Computed values

According to B1WC, Al2ZnGeN4 (I-4, No. 82) has a calculated direct band gap of 4.015 eV.

According to r2SCAN, Ga4AsP3 (P-43m, No. 215) has a F_vib(50 K) of 43 meV per atom, a F_vib(100 K) of 40 meV per atom, a F_vib(200 K) of 26 meV per atom, a F_vib(298 K) of 3 meV per atom, a F_vib(600 K) of -110 meV per atom and a F_vib(1000 K) of -318 meV per atom.

At the r2SCAN level, BaRhInSn (R3m, No. 160) shows a formation energy from the elements of -0.6 eV per atom.

At the r2SCAN level, W3Mn20C6 (R-3m, No. 166) shows a formation energy from the elements of 0.1 eV per atom.

At the r2SCAN level, HfZr3Se12 (Cm, No. 8) shows an average electron effective mass of 0.46 m_0.

At the r2SCAN+rVV10 level, GeSbTe3 (P21/m, No. 11) (remark: without LO-TO splitting) shows a top zone-centre optical mode of 190 cm⁻¹.

At the HSE06 level, RuNi3Al4 (P4/mmm, No. 123) shows a V/N of 12 Å³ per atom.

According to r2SCAN, LaTm3S6 (P21/m, No. 11) has a V/N of 23 Å³ per atom.